Q: What does PET-OMat-S (machine-learned potential) give for Mg2CuFeO3Se (space group P4/nmm)?
A: The unit cell volume is 217.0 Å³ and the number of atoms in the cell is 16.

Q: What does r2SCAN meta-GGA give for TiGeO4 (space group Cmmm)?
A: The unit cell volume (Z = 2) is 118.6 Å³.

Q: What does GGA-PBEsol give for CaSc2In3 (space group P4/mmm)?
A: The unit cell volume (6 atoms) is 140.2 Å³ and the volume per atom is 23.37 Å³.

Task: estimate the HSE12s result for SrMgBeN2 (space group I4mm).
Answer: unit cell volume 144.3 Å³ and number of formula units Z 2

Q: What does r2SCAN meta-GGA give for ScCo4Si2 (space group P42/mnm)?
A: The unit cell volume is 176.1 Å³ and the number of formula units Z is 2.

Task: estimate the r2SCAN meta-GGA result for Ca2Y6BiSe7 (space group Fm-3m).
Answer: unit cell volume (64 atoms) 1621 Å³ and volume per atom 25.33 Å³

Q: What does GGA-PBEsol give for KHS (space group Cc)?
A: The unit cell volume is 368.6 Å³, the number of atoms in the cell is 12 and the volume per atom is 30.72 Å³.

Q: What does r2SCAN+U give for Sr3CaFe4O12 (space group Amm2)?
A: The unit cell volume is 450.4 Å³, the number of formula units Z is 2 and the volume per atom is 11.26 Å³.

Task: estimate the r2SCAN meta-GGA result for Nb12Bi3Sb (space group Fm-3).
Answer: unit cell volume 1214 Å³ and number of formula units Z 4

Task: estimate the r2SCAN+rVV10 result for Ag3CuS2 (space group R-3m).
Answer: unit cell volume (hexagonal axes) 427.0 Å³ and number of formula units Z 3

Q: What does r2SCAN meta-GGA give for Fe2RhPt (space group P4/mmm)?
A: The unit cell volume is 54.16 Å³ and the number of atoms in the cell is 4.

Task: estimate the r2SCAN meta-GGA result for CsPN2 (space group Fd-3m).
Answer: unit cell volume (32 atoms) 440.7 Å³

Q: What does GGA-PBE give for In4Ga3N7 (space group R3m)?
A: The unit cell volume (hexagonal axes, Z = 3) is 597.7 Å³ and the volume per atom is 14.23 Å³.

Q: What does Stillinger-Weber (force field) give for Cd2ZnS2Se (space group P3m1)?
A: The unit cell volume is 143.0 Å³, the number of formula units Z is 1 and the volume per atom is 23.83 Å³.

Q: What does vdW-DF3-opt2 give for Cs2Cl (space group P-3m1)?
A: The unit cell volume is 182.5 Å³, the number of formula units Z is 1 and the volume per atom is 60.84 Å³.

Task: estimate the GGA-PBEsol result for K2LiGaF6 (space group Fm-3m).
Answer: unit cell volume (40 atoms) 502.4 Å³

Q: What does MEAM (force field) give for MnFe3 (space group P4/mmm)?
A: The unit cell volume is 47.40 Å³ and the number of atoms in the cell is 4.

Task: estimate the vdW-DF2 result for BiFeO3 (space group R-3c) (remark: doubtful).
Answer: unit cell volume (hexagonal axes, 30 atoms) 373.7 Å³

Task: estimate the HSE06+D3 result for CS2 (space group Pa-3).
Answer: unit cell volume (Z = 4) 368.1 Å³

Task: estimate the PET-OMat-S (machine-learned potential) result for Ba2FeNbO6 (space group Pmm2) (remark: not the ground state).
Answer: unit cell volume 140.2 Å³ and number of formula units Z 1

Task: estimate the r2SCAN meta-GGA result for Hf10SnO21 (space group P-1).
Answer: unit cell volume 773.1 Å³ and number of formula units Z 2

Q: What does HSE06 hybrid DFT give for Cu5FeO4 (space group C2)?
A: The unit cell volume (80 atoms) is 1103 Å³ and the volume per atom is 13.79 Å³.

Task: estimate the HSEsol result for CsAlTe2 (space group C2/c).
Answer: unit cell volume (Z = 4) 640.5 Å³

Task: estimate the HSE06 hybrid DFT result for NbFeNiGa (space group I-4m2).
Answer: unit cell volume 106.7 Å³ and number of formula units Z 2

Q: What does SevenNet-0+D3(BJ) (machine-learned potential) give for InOBr (space group Fddd)?
A: The unit cell volume (48 atoms) is 857.1 Å³.

Q: What does r2SCAN meta-GGA give for Ba2CaGa2 (space group R-3m)?
A: The unit cell volume (hexagonal axes, Z = 3) is 512.6 Å³.

Q: What does r2SCAN meta-GGA give for CdH2 (space group Fm-3m)?
A: The unit cell volume is 129.9 Å³, the number of formula units Z is 4 and the volume per atom is 10.82 Å³.

Task: estimate the r2SCAN+rVV10 result for CoPt (space group Pm-3m).
Answer: unit cell volume (2 atoms) 27.41 Å³

Q: What does r2SCAN meta-GGA give for Sr3V2O8 (space group R-3)?
A: The unit cell volume (hexagonal axes, Z = 3) is 549.9 Å³.

Q: What does HSEsol give for Mg2SeS (space group P-4m2)?
A: The unit cell volume is 96.32 Å³ and the number of formula units Z is 1.

Task: estimate the r2SCAN+rVV10 result for V4CN (space group P-3m1).
Answer: unit cell volume (Z = 1) 63.06 Å³

Task: estimate the r2SCAN+SOC result for W2PtAg (space group Amm2).
Answer: unit cell volume 252.5 Å³ and number of formula units Z 4